Simulation summary

Within r2SCAN+rVV10+SOC, InYAgNaI6 (space group R3, no. 146) is found to have a unit cell volume (hexagonal axes) of 1155 Å³ and a number of atoms in the cell of 30.